DFT results

| formula | symmetry | functional | remark | result |
|---|---|---|---|---|
| TiTaNbCo9 | P4mm, No. 99 | MACE-MPA-0 (machine-learned potential) | - | unit cell volume (Z = 1) 144.2 Å³; volume per atom 12.02 Å³ |
| Sc4ZrNi5 | P4/mmm | PET-MAD-S 1.6 (machine-learned potential) | - | unit cell volume 157.6 Å³; number of atoms in the cell 10; volume per atom 15.76 Å³ |
| Ti2CSb | P6_3/mmc, No. 194 | hybrid DFT (HSE06) | - | unit cell volume 117.1 Å³; number of atoms in the cell 8 |
| SrSnV2O8 | P-3m1, No. 164 | DFT (r2SCAN) | - | unit cell volume 184.3 Å³; number of atoms in the cell 12 |
| NiCr2SnO6 | R3, No. 146 | SevenNet-l3i5 (machine-learned potential) | - | unit cell volume (hexagonal axes) 326.2 Å³; number of atoms in the cell 30 |
| PbHOBr | P63mc | DFT (LDA) | - | unit cell volume 149.8 Å³; number of atoms in the cell 8 |
| SnMo2Se5 | P-1 | r²SCAN+rVV10 | - | unit cell volume 1442 Å³; number of atoms in the cell 64 |
| PbInN | P4/nmm, No. 129 | TM | - | unit cell volume (6 atoms) 118.4 Å³ |
| La2BiAlO6 | P4/mmm, No. 123 | DFT (r2SCAN) | - | unit cell volume (Z = 1) 140.9 Å³ |
| NaCl-type SnTe | - | SevenNet-l3i5 (machine-learned potential) | - | unit cell volume (8 atoms) 263.7 Å³ |
| FeCoNi | P3m1, No. 156 | PET-OMat-S (machine-learned potential) | - | unit cell volume (3 atoms) 33.27 Å³ |
| SrO2 | I4/mmm, No. 139 | r²SCAN+rVV10 | - | unit cell volume (6 atoms) 82.26 Å³ |
| rock salt InTe | - | HSEsol | - | unit cell volume 232.4 Å³; number of formula units Z 4; volume per atom 29.05 Å³ |
| Pb2O3 | P21/c | PET-OMat-S (machine-learned potential) | - | unit cell volume 326.1 Å³; number of formula units Z 4 |
| hcp Gd | - | hybrid DFT (HSE06) | - | unit cell volume (2 atoms) 69.50 Å³ |
| ordered Zr0.75Ti0.25O2 | P-43m, No. 215 | DFT (LDA) | - | unit cell volume (12 atoms) 126.1 Å³ |
| Mn16Ni47B | I4/mmm | DFT (r2SCAN) | - | unit cell volume 1420 Å³; number of formula units Z 2 |
| Mn5Fe | C2/m, No. 12 | DFT (r2SCAN) | - | unit cell volume 161.0 Å³; number of formula units Z 2 |
| CsEuTaS4 | P2_1/m, No. 11 | r²SCAN+rVV10 | - | unit cell volume (14 atoms) 420.7 Å³ |
| LiMg2Pt | Fm-3m, No. 225 | PET-OMAD-S (machine-learned potential) | - | unit cell volume 257.4 Å³; number of formula units Z 4 |
| Cu16OsMo7O32 | P1, No. 1 | DFT (r2SCAN) | - | unit cell volume (56 atoms) 725.2 Å³ |
| K2TlGaSe6 | Cm, No. 8 | DFT (r2SCAN) | - | unit cell volume (20 atoms) 591.9 Å³ |
| CoWBO6 | P4/nnc, No. 126 | r²SCAN+U | - | unit cell volume 897.8 Å³; number of formula units Z 8 |
| V4NiPd | P2/m, No. 10 | HSE03 | - | unit cell volume (6 atoms) 76.79 Å³ |
| LuIrAl | P-62m, No. 189 | SevenNet-l3i5 (machine-learned potential) | doubtful: it relaxed to a cell whose proportions differ from the given one's by over 8% | unit cell volume 167.3 Å³; number of atoms in the cell 9 |
| InSb2S4Cl | C2/m | r²SCAN+D4 | - | unit cell volume 784.0 Å³; number of formula units Z 4 |
| Sc2MgRh3 | P4/mmm | DFT (r2SCAN) | - | unit cell volume 95.52 Å³; number of formula units Z 1; volume per atom 15.92 Å³ |
| C4Cl4S3 | P-1 | r²SCAN+D3(BJ) | - | unit cell volume 456.1 Å³; number of atoms in the cell 22 |
| BaCa2LaNi | P4/mmm, No. 123 | r²SCAN+rVV10 | - | unit cell volume (Z = 1) 183.1 Å³ |
| Fe2GeO4 | Fd-3m, No. 227 | DFT (r2SCAN) | - | unit cell volume (Z = 8) 589.9 Å³; volume per atom 10.53 Å³ |
| RuNi6Zn | P4/mmm, No. 123 | DFT-PBEsol | - | unit cell volume (Z = 1) 88.00 Å³ |
| AgInSn | F-43m, No. 216 | hybrid DFT (HSE06) | - | unit cell volume (12 atoms) 312.5 Å³ |